DFT results

Q: What does a learned potential, harmonic, on a structure that the potential relaxed and DFT didn't give for tetragonal CsKNa [P4/nmm, tetragonal]?
A: The MLIP-predicted lowest ω_opt(Γ) (< 0 if imaginary) is 15 cm⁻¹, the highest Γ-point phonon frequency without LO-TO splitting (machine-learning potential) is 132 cm⁻¹, the minimum phonon frequency over cell-doubling q-points with a machine-learned interatomic potential (negative values denote imaginary frequencies) is -49 cm⁻¹, the frequency of the most unstable phonon mode with a machine-learned interatomic potential (negative, or 0 if all modes are stable) is -49 cm⁻¹ and the highest phonon wavenumber calculated with a machine-learning force field is 132 cm⁻¹.

Q: What does PET-MAD, harmonic (on a structure that the potential relaxed and DFT didn't) give for BaHg4Se5 [P-4m2] (element: Ba)?
A: The MLIP-predicted lowest ω_opt(Γ) (< 0 if imaginary) is 12 cm⁻¹, the highest Γ-point phonon frequency without LO-TO splitting (machine-learning potential) is 171 cm⁻¹, the minimum phonon frequency over cell-doubling q-points with a machine-learned interatomic potential (negative values denote imaginary frequencies) is 7 cm⁻¹, the frequency of the most unstable phonon mode with a machine-learned interatomic potential (negative, or 0 if all modes are stable) is 0 cm⁻¹, the highest phonon wavenumber calculated with a machine-learning force field is 179 cm⁻¹ and the first moment of the normalised phonon DOS from a machine-learned potential is 95 cm⁻¹.

Task: estimate the PET-MAD, harmonic (on a structure that the potential relaxed and DFT didn't) result for monoclinic KNaSn2O3 [Cm, monoclinic].
Answer: MLIP-predicted lowest ω_opt(Γ) (< 0 if imaginary) 72 cm⁻¹, highest Γ-point phonon frequency without LO-TO splitting (machine-learning potential) 656 cm⁻¹, minimum phonon frequency over cell-doubling q-points with a machine-learned interatomic potential (negative values denote imaginary frequencies) 37 cm⁻¹, frequency of the most unstable phonon mode with a machine-learned interatomic potential (negative, or 0 if all modes are stable) 0 cm⁻¹, highest phonon wavenumber calculated with a machine-learning force field 681 cm⁻¹ and first moment of the normalised phonon DOS from a machine-learned potential 238 cm⁻¹

Task: estimate the PET-OMat, harmonic, on a structure that the potential relaxed and DFT didn't result for tetragonal TaVH4 [P4/mmm, tetragonal] (element: H).
Answer: MLIP-predicted lowest ω_opt(Γ) (< 0 if imaginary) 160 cm⁻¹, highest Γ-point phonon frequency without LO-TO splitting (machine-learning potential) 1411 cm⁻¹, minimum phonon frequency over cell-doubling q-points with a machine-learned interatomic potential (negative values denote imaginary frequencies) 70 cm⁻¹, frequency of the most unstable phonon mode with a machine-learned interatomic potential (negative, or 0 if all modes are stable) 0 cm⁻¹, highest phonon wavenumber calculated with a machine-learning force field 1468 cm⁻¹ and first moment of the normalised phonon DOS from a machine-learned potential 891 cm⁻¹

Q: What does a learned potential, harmonic, on a structure that the potential relaxed and DFT didn't give for Sn3Sb2Te3 [P4/mmm]?
A: The MLIP-predicted lowest ω_opt(Γ) (< 0 if imaginary) is -118 cm⁻¹, the highest Γ-point phonon frequency without LO-TO splitting (machine-learning potential) is 119 cm⁻¹, the minimum phonon frequency over cell-doubling q-points with a machine-learned interatomic potential (negative values denote imaginary frequencies) is -113 cm⁻¹, the frequency of the most unstable phonon mode with a machine-learned interatomic potential (negative, or 0 if all modes are stable) is -118 cm⁻¹ and the highest phonon wavenumber calculated with a machine-learning force field is 147 cm⁻¹.

Task: estimate the a learned potential, harmonic, on a structure that the potential relaxed and DFT didn't result for rhombohedral KIO3 [R3m].
Answer: MLIP-predicted lowest ω_opt(Γ) (< 0 if imaginary) 88 cm⁻¹, highest Γ-point phonon frequency without LO-TO splitting (machine-learning potential) 772 cm⁻¹, minimum phonon frequency over cell-doubling q-points with a machine-learned interatomic potential (negative values denote imaginary frequencies) -79 cm⁻¹, frequency of the most unstable phonon mode with a machine-learned interatomic potential (negative, or 0 if all modes are stable) -79 cm⁻¹ and highest phonon wavenumber calculated with a machine-learning force field 841 cm⁻¹

Task: estimate the PET-OMAD, harmonic (on a structure that the potential relaxed and DFT didn't) result for SrAgAs [P63/mmc] (element: Ag).
Answer: MLIP-predicted lowest ω_opt(Γ) (< 0 if imaginary) 52 cm⁻¹, highest Γ-point phonon frequency without LO-TO splitting (machine-learning potential) 185 cm⁻¹, minimum phonon frequency over cell-doubling q-points with a machine-learned interatomic potential (negative values denote imaginary frequencies) 41 cm⁻¹, frequency of the most unstable phonon mode with a machine-learned interatomic potential (negative, or 0 if all modes are stable) 0 cm⁻¹, highest phonon wavenumber calculated with a machine-learning force field 210 cm⁻¹ and first moment of the normalised phonon DOS from a machine-learned potential 114 cm⁻¹

Q: What does PET-MAD, harmonic (on a structure that the potential relaxed and DFT didn't) give for monoclinic PdTiF8 [C2, monoclinic]?
A: The MLIP-predicted lowest ω_opt(Γ) (< 0 if imaginary) is 51 cm⁻¹, the highest Γ-point phonon frequency without LO-TO splitting (machine-learning potential) is 775 cm⁻¹, the minimum phonon frequency over cell-doubling q-points with a machine-learned interatomic potential (negative values denote imaginary frequencies) is 45 cm⁻¹, the frequency of the most unstable phonon mode with a machine-learned interatomic potential (negative, or 0 if all modes are stable) is 0 cm⁻¹, the highest phonon wavenumber calculated with a machine-learning force field is 805 cm⁻¹ and the first moment of the normalised phonon DOS from a machine-learned potential is 319 cm⁻¹.